With r2SCAN, we obtain for orthorhombic SrFe4Sn6 (space group Fmm2, orthorhombic) an energy above the hull (EAH) of 159 meV per atom, a cohesive energy of the solid of 3.64 eV per atom, an electronic density of states at the Fermi level N(EF) of 0.40 per eV per atom, a band-structure Sommerfeld coefficient γ_band of 10.3 mJ/(mol K²), a crystallographic density Dx of 7.20 g/cm3 and a formation energy with SOC of -0.005 eV per atom.

Calculations on rhombohedral YIr3Si7 (space group R-3c, rhombohedral) with r2SCAN yield an energy above the hull (EAH) of 0.0 meV per atom, a cohesive energy of the solid of 6.04 eV per atom, an electronic density of states at the Fermi level N(EF) of 0.012 per eV per atom, a band-structure Sommerfeld coefficient γ_band of 0.3 mJ/(mol K²), a crystallographic density Dx of 8.57 g/cm3 and a formation energy with SOC of -0.744 eV per atom.

With r2SCAN, we obtain for orthorhombic Ca4Al3Ge (space group Pmm2, orthorhombic) an energy above the hull (EAH) of 80 meV per atom, a cohesive energy of the solid of 3.27 eV per atom, an electronic density of states at the Fermi level N(EF) of 0.57 per eV per atom, a band-structure Sommerfeld coefficient γ_band of 10.88 mJ/(mol K²) and a crystallographic density Dx of 2.37 g/cm3.

Calculations on HfCo4Ga3 (space group P4/mmm) with r2SCAN yield an energy above the hull (EAH) of 17 meV per atom, a cohesive energy of the solid of 4.53 eV per atom, an electronic density of states at the Fermi level N(EF) of 0.27 per eV per atom, a band-structure Sommerfeld coefficient γ_band of 5.20 mJ/(mol K²), a crystallographic density Dx of 10.2 g/cm3 and a formation energy with SOC of -0.308 eV per atom.

Calculations on tetragonal Cu12Au3Zn (space group P4/mmm, tetragonal) with r2SCAN yield an energy above the hull (EAH) of 8 meV per atom, a cohesive energy of the solid of 3.70 eV per atom, an electronic density of states at the Fermi level N(EF) of 0.28 per eV per atom, a band-structure Sommerfeld coefficient γ_band of 10.7 mJ/(mol K²), a crystallographic density Dx of 11.54 g/cm3 and a formation energy with SOC of -0.054 eV per atom.

Calculations on tetragonal Ti5CuSb2 (space group I4/mcm, tetragonal) with r2SCAN yield an energy above the hull (EAH) of 17 meV per atom, a cohesive energy of the solid of 4.50 eV per atom, an electronic density of states at the Fermi level N(EF) of 0.81 per eV per atom, a band-structure Sommerfeld coefficient γ_band of 15.20 mJ/(mol K²), a crystallographic density Dx of 6.53 g/cm3 and a formation energy with SOC of -0.444 eV per atom.

With r2SCAN, we obtain for hexagonal Sc2Zn3In3 (space group P-6m2, hexagonal) an energy above the hull (EAH) of 92 meV per atom, a cohesive energy of the solid of 2.75 eV per atom, an electronic density of states at the Fermi level N(EF) of 0.38 per eV per atom, a band-structure Sommerfeld coefficient γ_band of 7.12 mJ/(mol K²) and a crystallographic density Dx of 6.71 g/cm3.

With r2SCAN, we obtain for trigonal BaPdSbO6 (space group P312, trigonal) an energy above the hull (EAH) of 103 meV per atom, a cohesive energy of the solid of 4.34 eV per atom, an electronic density of states at the Fermi level N(EF) of 0.45 per eV per atom, a band-structure Sommerfeld coefficient γ_band of 9.54 mJ/(mol K²), a crystallographic density Dx of 5.49 g/cm3 and a formation energy with SOC of -1.476 eV per atom.